monoclinic HfO2 (P2_1/c), niobium-barium pair (NbHf–BaHf)
functional: HSE
binding energy (positive if they attract) (Fermi level at mid-gap): 0.75 eV
binding energy (positive if they attract) (Fermi level at the conduction band's bottom): -0.30 eV

β-Ga2O3 (C2/m), indium-germanium pair (InGa–GeGa)
functional: PBE0
binding energy (positive if they attract) (Ge_Ga(+1) + In_Ga(0) → Ge_Ga–In_Ga(+1)): 0.03 eV